Calculated properties

Within r2SCAN+rVV10, Tl3BSe3 (P2_1/m, #11) is found to have a molar heat capacity at constant volume at 50 K of 105.7 J/(mol K), a molar heat capacity at constant volume at 100 K of 133.7 J/(mol K), a molar heat capacity at constant volume at 200 K of 151.9 J/(mol K), a molar heat capacity at constant volume at 298 K of 160.3 J/(mol K), a molar heat capacity at constant volume at 600 K of 170.1 J/(mol K) and a molar heat capacity at constant volume at 1000 K of 172.9 J/(mol K).

blödite-type Na2Mn(SO4)2·4H2O was studied in r2SCAN+U, where its molar heat capacity at constant volume at 50 K equals 72 J/(mol K), its molar heat capacity at constant volume at 100 K equals 168 J/(mol K), its molar heat capacity at constant volume at 200 K equals 278 J/(mol K), its molar heat capacity at constant volume at 298 K equals 352 J/(mol K), its molar heat capacity at constant volume at 600 K equals 468 J/(mol K) and its molar heat capacity at constant volume at 1000 K equals 530 J/(mol K).

Within r2SCAN+rVV10, Ba2Zn2P3 (C2/m) is found to have a molar heat capacity at constant volume at 50 K of 58.8 J/(mol K), a molar heat capacity at constant volume at 100 K of 112.7 J/(mol K), a molar heat capacity at constant volume at 200 K of 152.6 J/(mol K), a molar heat capacity at constant volume at 298 K of 163.8 J/(mol K), a molar heat capacity at constant volume at 600 K of 171.5 J/(mol K) and a molar heat capacity at constant volume at 1000 K of 173.6 J/(mol K).

CaGeO3 (C2/c) was studied in r²SCAN, where its molar heat capacity at constant volume at 50 K equals 13.5 J/(mol K), its molar heat capacity at constant volume at 100 K equals 39.5 J/(mol K), its molar heat capacity at constant volume at 200 K equals 75.0 J/(mol K), its molar heat capacity at constant volume at 298 K equals 93.5 J/(mol K), its molar heat capacity at constant volume at 600 K equals 114.5 J/(mol K) and its molar heat capacity at constant volume at 1000 K equals 120.5 J/(mol K).

Within r2SCAN+U, CaCu3Co4O12 (Im-3) is found to have a molar heat capacity at constant volume at 50 K of 24 J/(mol K), a molar heat capacity at constant volume at 100 K of 112 J/(mol K), a molar heat capacity at constant volume at 200 K of 268 J/(mol K), a molar heat capacity at constant volume at 298 K of 358 J/(mol K), a molar heat capacity at constant volume at 600 K of 454 J/(mol K) and a molar heat capacity at constant volume at 1000 K of 482 J/(mol K).

Within r²SCAN, Rb2LiVO4 (Cmc2_1, #36) is found to have a molar heat capacity at constant volume at 50 K of 52.0 J/(mol K), a molar heat capacity at constant volume at 100 K of 89.6 J/(mol K), a molar heat capacity at constant volume at 200 K of 132.8 J/(mol K), a molar heat capacity at constant volume at 298 K of 156.0 J/(mol K), a molar heat capacity at constant volume at 600 K of 184.8 J/(mol K) and a molar heat capacity at constant volume at 1000 K of 193.6 J/(mol K).

Within r2SCAN+U, MgFeP2O7 (P-1, #2) is found to have a molar heat capacity at constant volume at 50 K of 22 J/(mol K), a molar heat capacity at constant volume at 100 K of 68 J/(mol K), a molar heat capacity at constant volume at 200 K of 136 J/(mol K), a molar heat capacity at constant volume at 298 K of 177 J/(mol K), a molar heat capacity at constant volume at 600 K of 236 J/(mol K) and a molar heat capacity at constant volume at 1000 K of 258 J/(mol K).

Within r²SCAN, Sr3YIrO6 (R-3c, #167) is found to have a molar heat capacity at constant volume at 50 K of 42 J/(mol K), a molar heat capacity at constant volume at 100 K of 110 J/(mol K), a molar heat capacity at constant volume at 200 K of 191 J/(mol K), a molar heat capacity at constant volume at 298 K of 229 J/(mol K), a molar heat capacity at constant volume at 600 K of 261 J/(mol K) and a molar heat capacity at constant volume at 1000 K of 270 J/(mol K).

Within r2SCAN+U, Ba2LaFeO6 (Fm-3m, #225) is found to have a molar heat capacity at constant volume at 50 K of 53 J/(mol K), a molar heat capacity at constant volume at 100 K of 111 J/(mol K), a molar heat capacity at constant volume at 200 K of 178 J/(mol K), a molar heat capacity at constant volume at 298 K of 209 J/(mol K), a molar heat capacity at constant volume at 600 K of 238 J/(mol K) and a molar heat capacity at constant volume at 1000 K of 245 J/(mol K).

Within r²SCAN, Y3Sb5O12 (I-43m, #217) is found to have a molar heat capacity at constant volume at 50 K of 80 J/(mol K), a molar heat capacity at constant volume at 100 K of 192 J/(mol K), a molar heat capacity at constant volume at 200 K of 332 J/(mol K), a molar heat capacity at constant volume at 298 K of 402 J/(mol K), a molar heat capacity at constant volume at 600 K of 470 J/(mol K) and a molar heat capacity at constant volume at 1000 K of 488 J/(mol K).

Within r²SCAN, InGaTeO6 (P-31c, #163) is found to have a molar heat capacity at constant volume at 50 K of 19.8 J/(mol K), a molar heat capacity at constant volume at 100 K of 59.4 J/(mol K), a molar heat capacity at constant volume at 200 K of 124.2 J/(mol K), a molar heat capacity at constant volume at 298 K of 162.9 J/(mol K), a molar heat capacity at constant volume at 600 K of 205.2 J/(mol K) and a molar heat capacity at constant volume at 1000 K of 216.9 J/(mol K).

ordered CuGaTe1.5Se0.5 (C2, #5) was studied in r2SCAN+rVV10, where its molar heat capacity at constant volume at 50 K equals 38.4 J/(mol K), its molar heat capacity at constant volume at 100 K equals 70.8 J/(mol K), its molar heat capacity at constant volume at 200 K equals 90.8 J/(mol K), its molar heat capacity at constant volume at 298 K equals 95.6 J/(mol K), its molar heat capacity at constant volume at 600 K equals 98.8 J/(mol K) and its molar heat capacity at constant volume at 1000 K equals 99.2 J/(mol K).

BaFe2Se3 (Pmc2_1, #26) was studied in r2SCAN+rVV10, where its molar heat capacity at constant volume at 50 K equals 60.6 J/(mol K), its molar heat capacity at constant volume at 100 K equals 103.8 J/(mol K), its molar heat capacity at constant volume at 200 K equals 133.8 J/(mol K), its molar heat capacity at constant volume at 298 K equals 142.2 J/(mol K), its molar heat capacity at constant volume at 600 K equals 147.6 J/(mol K) and its molar heat capacity at constant volume at 1000 K equals 148.8 J/(mol K).

Within r²SCAN, ScAu2In (Fm-3m, #225) is found to have a molar heat capacity at constant volume at 50 K of 54.8 J/(mol K), a molar heat capacity at constant volume at 100 K of 80.8 J/(mol K), a molar heat capacity at constant volume at 200 K of 94.0 J/(mol K), a molar heat capacity at constant volume at 298 K of 97.2 J/(mol K), a molar heat capacity at constant volume at 600 K of 99.2 J/(mol K) and a molar heat capacity at constant volume at 1000 K of 99.6 J/(mol K).

InCrSbO6 (P4_2nm, #102) was studied in r2SCAN+U, where its molar heat capacity at constant volume at 50 K equals 18.0 J/(mol K), its molar heat capacity at constant volume at 100 K equals 59.4 J/(mol K), its molar heat capacity at constant volume at 200 K equals 127.8 J/(mol K), its molar heat capacity at constant volume at 298 K equals 166.5 J/(mol K), its molar heat capacity at constant volume at 600 K equals 206.1 J/(mol K) and its molar heat capacity at constant volume at 1000 K equals 217.8 J/(mol K).

CrB-type NiB was studied in r²SCAN, where its molar heat capacity at constant volume at 50 K equals 3.6 J/(mol K), its molar heat capacity at constant volume at 100 K equals 13.8 J/(mol K), its molar heat capacity at constant volume at 200 K equals 28.6 J/(mol K), its molar heat capacity at constant volume at 298 K equals 36.8 J/(mol K), its molar heat capacity at constant volume at 600 K equals 45.8 J/(mol K) and its molar heat capacity at constant volume at 1000 K equals 48.4 J/(mol K). In experiments on NiB (Cmcm), the heat capacity is 34.63 J/(mol K) (298.15 K).

Within r²SCAN, MgBe2P2 (P-3m1, #164) is found to have a molar heat capacity at constant volume at 50 K of 8.5 J/(mol K), a molar heat capacity at constant volume at 100 K of 36.5 J/(mol K), a molar heat capacity at constant volume at 200 K of 79.5 J/(mol K), a molar heat capacity at constant volume at 298 K of 99.5 J/(mol K), a molar heat capacity at constant volume at 600 K of 117.5 J/(mol K) and a molar heat capacity at constant volume at 1000 K of 122.0 J/(mol K).

perovskite SrIrO3 (Pnma) was studied in r²SCAN, where its molar heat capacity at constant volume at 50 K equals 20.5 J/(mol K), its molar heat capacity at constant volume at 100 K equals 50.5 J/(mol K), its molar heat capacity at constant volume at 200 K equals 85.5 J/(mol K), its molar heat capacity at constant volume at 298 K equals 102.5 J/(mol K), its molar heat capacity at constant volume at 600 K equals 118.0 J/(mol K) and its molar heat capacity at constant volume at 1000 K equals 122.0 J/(mol K).

ZnBe3O4 (I-42m) was studied in r²SCAN, where its molar heat capacity at constant volume at 50 K equals 6.4 J/(mol K), its molar heat capacity at constant volume at 100 K equals 25.6 J/(mol K), its molar heat capacity at constant volume at 200 K equals 76.0 J/(mol K), its molar heat capacity at constant volume at 298 K equals 118.4 J/(mol K), its molar heat capacity at constant volume at 600 K equals 172.0 J/(mol K) and its molar heat capacity at constant volume at 1000 K equals 188.8 J/(mol K).

Within r²SCAN, Sr4PtO6 (R-3c, #167) is found to have a molar heat capacity at constant volume at 50 K of 46 J/(mol K), a molar heat capacity at constant volume at 100 K of 113 J/(mol K), a molar heat capacity at constant volume at 200 K of 195 J/(mol K), a molar heat capacity at constant volume at 298 K of 230 J/(mol K), a molar heat capacity at constant volume at 600 K of 262 J/(mol K) and a molar heat capacity at constant volume at 1000 K of 270 J/(mol K).

Within r²SCAN, Ba6CeO8 (Fm-3m, #225) is found to have a molar heat capacity at constant volume at 50 K of 110 J/(mol K), a molar heat capacity at constant volume at 100 K of 218 J/(mol K), a molar heat capacity at constant volume at 200 K of 310 J/(mol K), a molar heat capacity at constant volume at 298 K of 342 J/(mol K), a molar heat capacity at constant volume at 600 K of 366 J/(mol K) and a molar heat capacity at constant volume at 1000 K of 370 J/(mol K).

Within r²SCAN, Zn2BeO3 (Imm2, #44) is found to have a molar heat capacity at constant volume at 50 K of 15.0 J/(mol K), a molar heat capacity at constant volume at 100 K of 39.0 J/(mol K), a molar heat capacity at constant volume at 200 K of 80.4 J/(mol K), a molar heat capacity at constant volume at 298 K of 106.8 J/(mol K), a molar heat capacity at constant volume at 600 K of 136.2 J/(mol K) and a molar heat capacity at constant volume at 1000 K of 144.6 J/(mol K).

Within r2SCAN+rVV10, Y4SnTe4 (C2/m, #12) is found to have a molar heat capacity at constant volume at 50 K of 101.7 J/(mol K), a molar heat capacity at constant volume at 100 K of 176.4 J/(mol K), a molar heat capacity at constant volume at 200 K of 210.6 J/(mol K), a molar heat capacity at constant volume at 298 K of 217.8 J/(mol K), a molar heat capacity at constant volume at 600 K of 223.2 J/(mol K) and a molar heat capacity at constant volume at 1000 K of 224.1 J/(mol K).

Ti2Ag (I4/mmm, #139) was studied in r²SCAN, where its molar heat capacity at constant volume at 50 K equals 19.5 J/(mol K), its molar heat capacity at constant volume at 100 K equals 44.7 J/(mol K), its molar heat capacity at constant volume at 200 K equals 64.2 J/(mol K), its molar heat capacity at constant volume at 298 K equals 69.6 J/(mol K), its molar heat capacity at constant volume at 600 K equals 73.5 J/(mol K) and its molar heat capacity at constant volume at 1000 K equals 74.4 J/(mol K).